{"formula": "Sr2FeNbO6", "sg": "P4/mmm", "xc": "MACE-MPA-0 (machine-learned potential)", "volume of the conventional unit cell [Å³]": 132.2, "number of atoms in the cell": 10}
{"formula": "CaLaCo2O6", "sg": "P2_1", "xc": "DFT (r2SCAN)", "volume of the unit cell [Å³]": 212.8, "number of atoms in the cell": 20, "volume per atom [Å³]": 10.64}
{"formula": "BaCaAg2", "sg": "P4/mmm", "xc": "DFT (r2SCAN)", "unit cell volume [Å³]": 117.2, "number of formula units Z": 1, "volume per atom [Å³]": 29.30}
{"formula": "Ba2ThO4", "sg": "I4/mmm", "xc": "hybrid DFT (HSE06)", "cell volume V [Å³]": 281.7, "number of atoms in the cell": 14, "volume per atom [Å³]": 20.12}
{"formula": "IrPtZn2", "sg": "P4/mmm", "xc": "DFT (r2SCAN)", "unit cell volume [Å³]": 55.16, "number of formula units Z": 1}
{"formula": "NaAsSe2", "sg": "Pbca", "xc": "HSEsol", "unit cell volume (Z = 16) [Å³]": 1663}
{"formula": "Sr2AlVO6", "sg": "Fm-3m", "xc": "PET-MAD-S 1.6 (machine-learned potential)", "cell volume V [Å³]": 437.1, "number of formula units Z": 4}
{"formula": "VTe2", "sg": "Pa-3", "xc": "r²SCAN+rVV10", "cell volume V (Z = 4) [Å³]": 309.4}
{"formula": "K2CdSiSe4", "sg": "I-42m", "xc": "PBE0", "volume of the conventional unit cell [Å³]": 516.8, "number of formula units Z": 2, "volume per atom [Å³]": 32.30}
{"formula": "Cs2CuBrCl6", "sg": "I4/mmm", "xc": "hybrid DFT (HSE06)", "unit cell volume (Z = 2) [Å³]": 650.1}
{"formula": "LiLuO2", "sg": "I4_1/amd", "xc": "DFT (PBE)", "unit-cell volume (16 atoms) [Å³]": 196.2}
{"formula": "K2ScSbTe4", "sg": "P2/m", "xc": "r²SCAN+rVV10", "unit cell volume [Å³]": 268.5, "number of formula units Z": 1}
{"formula": "InGa2Al3P6", "sg": "Pmm2", "xc": "DFT (r2SCAN)", "unit-cell volume [Å³]": 255.0, "number of formula units Z": 1, "volume per atom [Å³]": 21.25}
{"formula": "La2InGe2", "sg": "P4/mbm", "xc": "MACE-MPA-0 (machine-learned potential)", "conventional cell volume [Å³]": 264.2, "number of atoms in the cell": 10}
{"formula": "BiSbSTe2", "sg": "Cm", "xc": "SevenNet-l3i5+D3(BJ) (machine-learned potential)", "cell volume V [Å³]": 293.7, "number of formula units Z": 2}
{"formula": "CaScBi", "sg": "P4/nmm", "xc": "DFT (r2SCAN)", "volume of the unit cell (6 atoms) [Å³]": 172.7}